{"compound": "beta-PbO", "space_group": "Pbcm", "method": "r2SCAN meta-GGA", "mean electronic permittivity": 6.20, "mean static permittivity": 47.4, "mean polar phonon [meV]": 43, "mean phonon [meV]": 27, "expt.": "static permittivity = 25.9 (β-PbO massicot, orthorhombic)"}